Calculated properties

compound	space group	method	remark	result
ZnMnS2	#164	optB88-vdW	not the ground state	net moment 4.93 μB/formula unit
SnCu2SiO6	#25	DFT (PBEsol)	not the ground state; doubtful: it relaxed to a cell whose proportions differ from the given one's by over 8%	total spin moment 1.93 μB/formula unit
Ni8FeMg2Ca	#166	r2SCAN meta-GGA	-	magnetic moment 6.64 μB per formula unit
Fe3H	#115	r2SCAN meta-GGA	-	magnetic moment per formula unit 7.89 μB
AlFeO4	#109	r2SCAN+U	-	M_tot 0.00 μB per formula unit
PtMoTe4	#164	rSCAN	another spin order may be lower	net moment per formula unit 2.30 μB
BiGeRuO7	P-1	r2SCAN+rVV10	the magnetic order is undecided	net moment 1.0 μB/formula unit
WPbBa2O6	#87	r2SCAN meta-GGA	-	total magnetic moment 0.00 μB/formula unit
Mo3W3K2Se6	#174	r2SCAN meta-GGA	-	net magnetic moment 0.00 μB per formula unit
CoNiCu2	P-6m2	HSE06 hybrid DFT	doubtful: the cells may be in different spin or electronic states, so their differences needn't come from the stated change	net moment 2.32 μB/formula unit
β-Cu2BaS2	-	r2SCAN meta-GGA	-	total magnetic moment per formula unit 0.00 μB
LiHC2O2	#2	r2SCAN+rVV10	-	magnetic moment per formula unit 0.00 μB